Mn3Am2Sb4S12 (No. 12), Sb-121 Mossbauer data by r2SCAN meta-GGA → mean isomer shift δ with respect to InSb -6.22 mm/s
Ba2CaSn2Sb4 (No. 12), Sb-121 Mossbauer data by r2SCAN+rVV10 → mean isomer shift δ with respect to InSb -0.58 mm/s
Ba4Sb2SiSe11 (No. 36), Sb-121 Mossbauer data by r2SCAN+rVV10 → mean isomer shift δ with respect to InSb -4.31 mm/s
Ca2ScRh4Sb3 (No. 115), Sb-121 Mossbauer data by r2SCAN meta-GGA → mean isomer shift δ with respect to InSb 2.25 mm/s
CrSbF10 (P21/c), 121Sb Mössbauer spectrum by r2SCAN+rVV10 → mean isomer shift δ with respect to InSb 9.58 mm/s
Sb2As (No. 12), Sb-121 Mossbauer data by r2SCAN+rVV10 → mean isomer shift δ with respect to InSb -2.62 mm/s
Na2Sb5O3(SCN)2F9 (P-1), 121Sb Mössbauer spectrum by r2SCAN+rVV10 → mean isomer shift δ with respect to InSb -5.65 mm/s